When orthorhombic Nb2Ru3Pd3 (space group Pmmm) is calculated with r2SCAN, the Nb-4d N(EF) per eV per Nb atom is 0.41, the Ru-4d N(EF) per eV per Ru atom is 0.91 and the Pd-4d N(EF) per eV per Pd atom is 0.41.